Q: What does the study of adsorption in BEEF-vdW (on RPBE's structures) give for a (310)-oriented surface of ScZr₂Si₂ (scandium zirconium silicide) (P4/mbm, #127)?
A: The σ_BEEF-vdW(ΔE_ads(H)) is 0.14 eV.